{"compound": "Mo2InSn3", "space_group": "Fmm2", "method": "DFT-PBEsol", "unit-cell volume (24 atoms) [Å³]": 490.7}
{"compound": "ZrMo2O8", "space_group": "C2/m", "method": "r2SCAN+rVV10", "conventional cell volume (22 atoms) [Å³]": 314.2}
{"compound": "TaAs (tantalum arsenide)", "space_group": "I4_1md, no. 109", "method": "DFT (LDA)", "unit cell volume (8 atoms) [Å³]": 133.7}
{"compound": "intermetallic Ti4NbAl", "space_group": "P3m1, no. 156", "method": "DFT-PBEsol", "volume of the conventional unit cell [Å³]": 97.44, "number of atoms in the cell": 6}
{"compound": "AcSCl", "space_group": "Pbca", "method": "r2SCAN+rVV10", "cell volume V (24 atoms) [Å³]": 733.2}
{"compound": "SnHfSSe3", "space_group": "Cm, no. 8", "method": "r2SCAN+D3(BJ)", "unit cell volume [Å³]": 298.8, "number of formula units Z": 2}
{"compound": "intermetallic Ta4Ir5Ga", "space_group": "P2/m, no. 10", "method": "DFT-r2SCAN", "conventional cell volume (20 atoms) [Å³]": 311.0}
{"compound": "HfTiB2 (hafnium titanium boride)", "space_group": "P4/mmm, no. 123", "method": "DFT-PBEsol", "volume of the conventional unit cell [Å³]": 50.38, "number of formula units Z": 1}
{"compound": "Se", "space_group": "Pm-3m, no. 221", "method": "PBE+D3(BJ)", "cell volume [Å³]": 21.68, "number of atoms in the cell": 1}
{"compound": "KPa(BO3)2", "space_group": "R-3", "method": "r2SCAN+rVV10", "cell volume (hexagonal axes) [Å³]": 416.7, "number of formula units Z": 3, "volume per atom [Å³]": 13.89}
{"compound": "NaFeS3 (sodium iron sulfide)", "space_group": "R-3, no. 148", "method": "DFT-HSE06", "volume of the conventional unit cell (hexagonal axes, Z = 6) [Å³]": 571.5}
{"compound": "willemite-type Zn2GeO4", "method": "PBE0", "unit cell volume (hexagonal axes) [Å³]": 1688, "number of formula units Z": 18, "volume per atom [Å³]": 13.40}
{"compound": "intermetallic Ni2Mn", "space_group": "P-3m1, no. 164", "method": "DFT-PBEsol", "remark": "not the ground state", "cell volume [Å³]": 32.64, "number of atoms in the cell": 3, "volume per atom [Å³]": 10.88}
{"compound": "TeI2", "space_group": "Pnnm, no. 58", "method": "DFT-r2SCAN", "cell volume [Å³]": 253.1, "number of formula units Z": 2}
{"compound": "ScHf3C4", "space_group": "R-3m", "method": "DFT-r2SCAN", "volume of the conventional unit cell (hexagonal axes, Z = 3) [Å³]": 301.4, "volume per atom [Å³]": 12.56}
{"compound": "Ba3SrS4 (barium strontium sulfide)", "space_group": "Pm-3m, no. 221", "method": "PET-OMAD-S (machine-learned potential)", "unit cell volume (8 atoms) [Å³]": 245.8}
{"compound": "intermetallic Ti3Co4Rh2Sn3", "space_group": "I4/mmm, no. 139", "method": "DFT-r2SCAN", "unit cell volume (24 atoms) [Å³]": 349.2}
{"compound": "intermetallic PtAlCu2", "space_group": "I-4m2, no. 119", "method": "EAM (force field)", "volume of the unit cell (8 atoms) [Å³]": 105.2}
{"compound": "TiWSi", "space_group": "P3m1", "method": "DFT-r2SCAN", "unit cell volume (Z = 1) [Å³]": 47.90}
{"compound": "Pd7Sn4", "space_group": "P3121", "method": "DFT-r2SCAN", "unit-cell volume (Z = 6) [Å³]": 1148}
{"compound": "Sr2Te5Se", "space_group": "Cmm2", "method": "r2SCAN+rVV10", "unit cell volume (16 atoms) [Å³]": 514.2, "volume per atom [Å³]": 32.14}
{"compound": "Ag2ZnZrSe4", "space_group": "Fmm2", "method": "DFT-PBEsol", "unit cell volume [Å³]": 816.2, "number of atoms in the cell": 32, "volume per atom [Å³]": 25.51}
{"compound": "K2AgTaTe2Se2", "space_group": "Fdd2, no. 43", "method": "r2SCAN+rVV10", "unit-cell volume [Å³]": 2163, "number of formula units Z": 8}
{"compound": "BaCo9As3P2", "space_group": "P6_3/mmc, no. 194", "method": "DFT-PBE", "cell volume (30 atoms) [Å³]": 414.3, "volume per atom [Å³]": 13.81}